rhombohedral RbNa2TlBr6 (R3, #146) by r²SCAN + SOC -> r2SCAN+SOC band gap 1.90 eV